Simulation summary

optB86b-vdW run on Cu2CdI4 (space group C2/m) finished: total magnetic moment per formula unit = 0.00 μB
r2SCAN meta-GGA run on CoNi4H (space group R-3m) (remark: the magnetic order is undecided) finished: total magnetic moment = 0.00 μB/formula unit
r2SCAN meta-GGA run on ScPdBi (space group P63/mmc) (remark: the magnetic order is undecided) finished: magnetic moment = 0.56 μB/formula unit
r2SCAN+rVV10 run on KAgI2 (space group Pnma) finished: net moment per formula unit = 0.00 μB
r2SCAN meta-GGA run on Mg3Ta4ReAu4 (space group P4/mmm) finished: total spin moment = 0.00 μB/formula unit
r2SCAN+U run on PaPuO4 (space group I41/amd) finished: net magnetic moment = 5.00 μB per formula unit
r2SCANh run on SrAl2S4 (space group Fddd) finished: magnetic moment = 0.00 μB/formula unit
r2SCAN meta-GGA run on CaIn2SnSb4 (space group I-4) finished: net magnetic moment = 0.00 μB/formula unit
r2SCAN meta-GGA run on Na6CrS4 (space group P63mc) (remark: another spin order may be lower) finished: magnetic moment per formula unit = 4.00 μB
r2SCAN meta-GGA run on W11Cr5 (space group Pm) finished: net moment per formula unit = 0.33 μB
r2SCAN meta-GGA run on Ti4MnRu3 (space group P4/mmm) (remark: the magnetic order is undecided) finished: net magnetic moment = 1.09 μB/formula unit
r2SCAN+rVV10 run on HgPSe3 (space group P-31m) finished: total spin moment per formula unit = 0.00 μB
r2SCAN+U run on SrNi2(AsO4)2 (space group R-3) finished: total magnetic moment = 0.00 μB per formula unit
r2SCAN meta-GGA run on Pr4O5 (space group I4/m) (remark: 4f moments left out) finished: total spin moment = 0.00 μB/formula unit
r2SCAN+rVV10 run on rock-salt SnSe (space group Fm-3m) finished: net moment m per formula unit = 0.00 μ_B
DFT (PBE) run on C15 ZrMn2 (space group Fd-3m) finished: magnetic moment = 1.42 μB/formula unit